Simulation summary

La₄Si₂Sb (I4̄2d)
functional: r²SCAN
elastic constant (C11): 94.2 GPa
elastic constant (C12): 28.4 GPa
elastic constant (C13): 30.8 GPa
elastic constant (C33): 109 GPa
elastic constant (C44): 25.5 GPa
elastic constant (C66): 23.0 GPa

Al₅Pd₂Y (Immm)
functional: r²SCAN
elastic constant (C44): 46.6 GPa
elastic constant (C55): 59.3 GPa
elastic constant (C66): 56.3 GPa

GaCuGeTe₄ (I4̄)
functional: r2SCAN+rVV10 and r2SCAN
elastic constant (C11): 60.9 GPa
elastic constant (C12): 30.0 GPa
elastic constant (C13): 28.6 GPa
elastic constant (C33): 60.3 GPa
elastic constant (C44): 30.6 GPa
elastic constant (C66): 34.8 GPa

zinc diphosphide (Pna2₁)
functional: r²SCAN
elastic constant (C11): 136 GPa
elastic constant (C12): 49.1 GPa
elastic constant (C13): 49.0 GPa
elastic constant (C22): 129 GPa
elastic constant (C23): 55.7 GPa
elastic constant (C33): 124 GPa